Zr$_{3}$Ru$_{3}$GeAs$_{2}$ in P$\bar{6}$2m, No. 189 by r2SCAN -> total spin moment 0.00 μB per formula unit
Li$_{3}$BaFeN$_{3}$ in R$\bar{3}$, No. 148 by r2SCAN -> magnetic moment 0.00 μB per formula unit
Pd5Au3 in Cmmm by r2SCAN -> magnetic moment 0.00 μB per formula unit
CuFeV2O7 in C2 by PBE (remark: other calculations of this phase find no net moment) -> total spin moment 5.0 μB per formula unit
Pb$_{4}$Re$_{6}$O$_{19}$ in I23, No. 197 by r2SCAN -> magnetic moment 0.00 μB/formula unit
Ba$_{2}$YPaO$_{6}$ in Fm$\bar{3}$m, No. 225 by r2SCAN+rVV10 -> magnetic moment 0.00 μB/formula unit
Ba4GaO in P21/m by rev-vdW-DF2 -> total magnetic moment 0.00 μB/formula unit
K$_{2}$PtAs$_{2}$ in Cmcm, No. 63 by r2SCAN -> total spin moment 0.00 μB/formula unit
Ba$_{2}$Al$_{3}$Si in Pmm2, No. 25 by r2SCAN -> net moment 0.00 μB/formula unit
Mg$_{2}$Hf$_{2}$Te$_{4}$IBr$_{3}$ in P3m1, No. 156 by r2SCAN+D4 -> magnetic moment 0.00 μB/formula unit
CuAl$_{2}$SiO$_{6}$ in P$\bar{3}$m1, No. 164 by optB88-vdW (remark: another spin order may be lower) -> net magnetic moment per f.u. 1.01 μ_B
BaMn$_{2}$Sn$_{2}$ in I4/mmm, No. 139 by HISS -> magnetic moment per formula unit 0.00 μB
Y$_{2}$TiIrSi$_{2}$ in P$\bar{4}$m2, No. 115 by r2SCAN (remark: doubtful; another spin order may be lower) -> magnetic moment 1.41 μB/formula unit
MgGa(HPO$_{4}$)(PO$_{4}$)·2H$_{2}$O in P2$_{1}$, No. 4 by r2SCAN+rVV10 -> net magnetic moment per f.u. 0.00 μ_B
MnCo$_{4}$ in I4/m, No. 87 by HSE06 (remark: another spin order may be lower) -> net magnetic moment 11.35 μB per formula unit
Mg$_{3}$SeS$_{2}$ in P$\bar{3}$m1, No. 164 by HSEsol -> total magnetic moment 0.00 μB/formula unit
potassium hexachloromolybdate(IV) in Fm$\bar{3}$m, No. 225 by LDA (remark: other calculations of this phase find no net moment) -> net magnetic moment 2.00 μB per formula unit
thallium manganese fluoride in Pm$\bar{3}$m, No. 221 by PBEsol+U -> total spin moment 0.00 μB/formula unit
AuGeSb$_{2}$Se$_{5}$ in P2/m, No. 10 by r2SCAN+rVV10 -> net moment 0.00 μB/formula unit
KAg$_{3}$S$_{2}$ in C2/m, No. 12 by r2SCAN -> magnetic moment 0.00 μB per formula unit
Cu$_{2}$MgSnTe$_{4}$ in I$\bar{4}$2m, No. 121 by r2SCAN+rVV10 -> net magnetic moment per f.u. 0.00 μ_B
PdPt$_{2}$Au in P4/nmm, No. 129 by r2SCAN -> total magnetic moment per formula unit 0.00 μB
alpha-gadolinium dicarbide by B3LYP (remark: in its own antiferromagnetic order) -> magnetic moment 0.00 μB per formula unit
La$_{2}$MoN$_{3}$ in Immm, No. 71 by r2SCAN -> total magnetic moment 0.00 μB/formula unit
LiCrOF$_{3}$ in P2$_{1}$, No. 4 by PBE+U (remark: another spin order may be lower) -> total spin moment per formula unit 2.00 μB
ScPt$_{2}$Ni in I4/mmm, No. 139 by HISS -> net moment per formula unit 1.31 μB
lukechangite-(Ce) (Na$_{3}$Ce$_{2}$C$_{4}$O$_{12}$F) by PBEsol+SOC -> magnetic moment 1.85 μB per formula unit
RbAu(SO$_{4}$)$_{2}$ in P$\bar{1}$, No. 2 by HSE06 -> magnetic moment 0.00 μB per formula unit
Mo$_{2}$NF$_{3}$ in Amm2, No. 38 by r2SCAN+U -> net magnetisation 0.00 μB per formula unit
KFeTi2F11 in C2/m by PBE+U (remark: another spin order may be lower) -> total magnetic moment 4.00 μB/formula unit
Pt$_{3}$Fe in Cmmm, No. 65 by PBEsol -> net magnetisation 4.01 μB per formula unit
Cs$_{2}$Pb$_{2}$O$_{3}$ in R$\bar{3}$m, No. 166 by HSE06 -> magnetic moment per formula unit 0.00 μB